Computed values

NpPu4O10 in I4/m | r2SCAN shifted to the HSE06 gap | refractive index extrapolated to infinite wavelength 2.48 | high-frequency relative permittivity 6.14 | refractive index n (λ = 589 nm) 2.84 | optical birefringence (λ → ∞) 0.008 | birefringence Δn at 589 nm 0.038 | threshold energy for direct absorption of 1 per micrometer 2.33 eV
Rb4TlBr5 in I4/m | r2SCAN shifted to the HSE06 gap+SOC | refractive index extrapolated to infinite wavelength 1.73 | high-frequency relative permittivity 2.98 | refractive index n (λ = 589 nm) 1.77 | optical birefringence (λ → ∞) 0.013 | birefringence Δn at 589 nm 0.022 | reciprocal dispersive power 22
trigonal K2PbF6 in P-3m1, trigonal | r2SCAN shifted to the HSE06 gap | refractive index extrapolated to infinite wavelength 1.51 | high-frequency relative permittivity 2.28 | refractive index n (λ = 589 nm) 1.53 | optical birefringence (λ → ∞) 0.032 | birefringence Δn at 589 nm 0.034 | reciprocal dispersive power 51
rhombohedral NiFe(PO4)2 in R3, rhombohedral | r2SCAN+U shifted to the HSE06 gap | refractive index extrapolated to infinite wavelength 2.23 | high-frequency relative permittivity 4.99 | refractive index n (λ = 589 nm) 1.43 | optical birefringence (λ → ∞) 0.020 | birefringence Δn at 589 nm 0.281 | threshold energy for direct absorption of 1 per micrometer 1.24 eV
PbAl2Cl8 in C2/c | r2SCAN+rVV10 shifted to the HSE06 gap | refractive index extrapolated to infinite wavelength 1.77 | high-frequency relative permittivity 3.14 | refractive index n (λ = 589 nm) 1.80 | optical birefringence (λ → ∞) 0.017 | birefringence Δn at 589 nm 0.018 | reciprocal dispersive power 34
KCu2ICl2 in P21/m | r2SCAN+rVV10 shifted to the HSE06 gap | refractive index extrapolated to infinite wavelength 1.97 | high-frequency relative permittivity 3.87 | refractive index n (λ = 589 nm) 2.03 | optical birefringence (λ → ∞) 0.078 | birefringence Δn at 589 nm 0.098 | reciprocal dispersive power 22
RbBiGeS4 in P21/c | r2SCAN shifted to the HSE06 gap+SOC | refractive index extrapolated to infinite wavelength 2.55 | high-frequency relative permittivity 6.52 | refractive index n (λ = 589 nm) 2.88 | optical birefringence (λ → ∞) 0.166 | birefringence Δn at 589 nm 0.272 | threshold energy for direct absorption of 1 per micrometer 2.35 eV
tetragonal Tl2PaNpO6 in I4/mmm, tetragonal | r2SCAN shifted to the HSE06 gap | refractive index extrapolated to infinite wavelength 2.23 | high-frequency relative permittivity 4.97 | refractive index n (λ = 589 nm) 2.29 | optical birefringence (λ → ∞) 0.041 | birefringence Δn at 589 nm 0.045 | reciprocal dispersive power 25
monoclinic CsRuAgH6 in Cm, monoclinic | r2SCAN shifted to the HSE06 gap | refractive index extrapolated to infinite wavelength 2.09 | high-frequency relative permittivity 4.39 | refractive index n (λ = 589 nm) 2.20 | optical birefringence (λ → ∞) 0.183 | birefringence Δn at 589 nm 0.279 | threshold energy for direct absorption of 1 per micrometer 3.10 eV
orthorhombic Ba3B2N4 in P2_12_12_1, orthorhombic | r2SCAN shifted to the HSE06 gap | refractive index extrapolated to infinite wavelength 2.04 | high-frequency relative permittivity 4.17 | refractive index n (λ = 589 nm) 2.12 | optical birefringence (λ → ∞) 0.173 | birefringence Δn at 589 nm 0.202 | reciprocal dispersive power 19
monoclinic MnAlTeO6 in C2/c, monoclinic | r2SCAN+U shifted to the HSE06 gap | refractive index extrapolated to infinite wavelength 2.11 | high-frequency relative permittivity 4.45 | refractive index n (λ = 589 nm) 2.27 | optical birefringence (λ → ∞) 0.036 | birefringence Δn at 589 nm 0.092 | threshold energy for direct absorption of 1 per micrometer 2.45 eV
orthorhombic Ba2MgZrS5 in Cmc2_1, orthorhombic | r2SCAN+rVV10 shifted to the HSE06 gap | refractive index extrapolated to infinite wavelength 2.39 | high-frequency relative permittivity 5.71 | refractive index n (λ = 589 nm) 2.58 | optical birefringence (λ → ∞) 0.156 | birefringence Δn at 589 nm 0.210 | threshold energy for direct absorption of 1 per micrometer 2.43 eV
monoclinic NaFe2O3 in P2_1/m, monoclinic | r2SCAN+U shifted to the HSE06 gap | refractive index extrapolated to infinite wavelength 2.14 | high-frequency relative permittivity 4.57 | refractive index n (λ = 589 nm) 2.29 | optical birefringence (λ → ∞) 0.133 | birefringence Δn at 589 nm 0.218 | threshold energy for direct absorption of 1 per micrometer 2.56 eV
tetragonal AgCu2PSe4 in I-42m, tetragonal | r2SCAN shifted to the HSE06 gap | refractive index extrapolated to infinite wavelength 3.12 | high-frequency relative permittivity 9.74 | refractive index n (λ = 589 nm) 4.12 | optical birefringence (λ → ∞) 0.064 | birefringence Δn at 589 nm 0.128 | threshold energy for direct absorption of 1 per micrometer 1.33 eV
hexagonal Gd3CdAlS7 in P6_3, hexagonal | r2SCAN shifted to the HSE06 gap | refractive index extrapolated to infinite wavelength 2.50 | high-frequency relative permittivity 6.26 | refractive index n (λ = 589 nm) 2.64 | optical birefringence (λ → ∞) 0.020 | birefringence Δn at 589 nm 0.025 | reciprocal dispersive power 15
MgZrMoO6 in P42nm | r2SCAN shifted to the HSE06 gap | refractive index extrapolated to infinite wavelength 2.32 | high-frequency relative permittivity 5.40 | refractive index n (λ = 589 nm) 2.46 | optical birefringence (λ → ∞) 0.069 | birefringence Δn at 589 nm 0.061 | reciprocal dispersive power 13